Calculated properties

HSE06 gives Ruddlesden–Popper BaLa₂In₂O₇ a cell volume V of 730.1 Å³, a number of formula units Z of 4 and a volume per atom of 15.21 Å³. LDA predicts that InAl₃AsSb₃ (Pm, no. 6) has a unit cell volume of 224.4 Å³ and a number of atoms in the cell of 8. PBEsol gives CoOs3Ga (Cm) a volume of the unit cell (Z = 2) of 132.3 Å³. r2SCAN+rVV10 predicts that Rb2NaAlCl6 (Fm-3m) has a unit-cell volume (40 atoms) of 1005 Å³. PET-MAD-S 1.6 (machine-learned potential) gives YZr₂Pt₃ (P4/mmm, no. 123) a unit cell volume (Z = 1) of 118.7 Å³ and a volume per atom of 19.78 Å³. r²SCAN predicts that Ta₆CN₅ (Amm2, no. 38) has a unit cell volume (24 atoms) of 275.5 Å³. r²SCAN predicts that NaAlSi3O8 (P2) has a volume of the unit cell (Z = 1) of 182.1 Å³. r²SCAN gives In₃GaAl₂AsP₅ (Cm, no. 8) a unit cell volume of 559.0 Å³, a number of atoms in the cell of 24 and a volume per atom of 23.29 Å³. MACE-MPA-0 (machine-learned potential) gives CuPt (P4/mmm) a unit cell volume of 27.69 Å³ and a number of formula units Z of 1. PET-MAD-S 1.6 (machine-learned potential) gives WPt₃ (P4/mmm, no. 123) a unit cell volume of 61.30 Å³ and a number of atoms in the cell of 4. r2SCAN+U predicts that Ca₂CrO₄ (C2, no. 5) has a cell volume V (112 atoms) of 1310 Å³ and a volume per atom of 11.70 Å³. PBEsol gives Pb2AlNbO6 (Fm-3m) a conventional cell volume (40 atoms) of 478.5 Å³. r²SCAN gives CaY2C6 (C2/m) a unit cell volume of 258.1 Å³, a number of formula units Z of 2 and a volume per atom of 14.34 Å³. PBEsol gives PdNiGaAl (P4mm, no. 99) a unit-cell volume of 51.94 Å³ and a number of atoms in the cell of 4. GFN1-xTB (tight binding) predicts that In₅P₃As₂ (I4̄m2, no. 119) has a conventional cell volume (20 atoms) of 542.5 Å³ and a volume per atom of 27.12 Å³. WC gives TiNbCu2Si4 (P4mm) a volume of the conventional unit cell of 109.2 Å³ and a number of atoms in the cell of 8. PBE predicts that corundum-type In2O3 (R-3c) has a cell volume (hexagonal axes) of 398.3 Å³ and a number of formula units Z of 6. PBEsol predicts that Ga3AlPAs3 (Cm) has a volume of the unit cell (16 atoms) of 353.1 Å³ and a volume per atom of 22.07 Å³. r²SCAN predicts that YMgPtAg (F4̄3m, no. 216) has a unit cell volume (Z = 4) of 315.5 Å³. vdW-DF-C09 gives InSi₂NbO₈ (I4̄m2, no. 119) a cell volume V of 257.8 Å³, a number of atoms in the cell of 24 and a volume per atom of 10.74 Å³. PET-OMat-S (machine-learned potential) predicts that PbSn₄Te₅ (C2/m, no. 12) has a unit-cell volume (20 atoms) of 667.9 Å³. r2SCAN+rVV10 predicts that V₂MoO₈ (P2₁/m, no. 11) has a cell volume V (22 atoms) of 284.0 Å³ and a volume per atom of 12.91 Å³. r2SCANh gives Mg7CdAl16Ge8N32 (I-42m) a conventional cell volume of 1413 Å³, a number of atoms in the cell of 128 and a volume per atom of 11.04 Å³. PET-MAD-S 1.6 (machine-learned potential) gives CsClF₂ (R3̄m, no. 166) a unit cell volume (hexagonal axes, Z = 3) of 354.5 Å³ and a volume per atom of 29.54 Å³.